{"compound": "Zn2Sb2S5", "space_group": "Cmc21", "method": "r2SCAN+rVV10", "cell volume [Å³]": 3197, "number of atoms in the cell": 144}
{"compound": "Rh6CdAs4", "space_group": "P-6m2", "method": "r²SCAN", "volume of the unit cell [Å³]": 168.1, "number of formula units Z": 1}
{"compound": "Ga2S3", "space_group": "Imm2", "method": "r²SCAN", "unit-cell volume [Å³]": 219.3, "number of atoms in the cell": 10}
{"compound": "La6OsO12", "space_group": "R-3", "method": "r²SCAN", "unit cell volume (hexagonal axes, Z = 3) [Å³]": 913.1, "volume per atom [Å³]": 16.02}
{"compound": "Cd2AsCl", "space_group": "R3m", "method": "GGA-PBEsol", "cell volume V (hexagonal axes) [Å³]": 345.4, "number of atoms in the cell": 12, "volume per atom [Å³]": 28.78}
{"compound": "InGaS3", "space_group": "Cmc21", "method": "PET-OMAD-S+D3(BJ) (machine-learned potential)", "cell volume (20 atoms) [Å³]": 421.0}
{"compound": "Ta3V2B3", "space_group": "P63/mcm", "method": "GGA-PBE", "cell volume [Å³]": 194.2, "number of atoms in the cell": 16, "volume per atom [Å³]": 12.14}
{"compound": "GaNi2Al", "space_group": "Fm-3m", "method": "vdW-DF-cx", "unit cell volume (16 atoms) [Å³]": 189.6}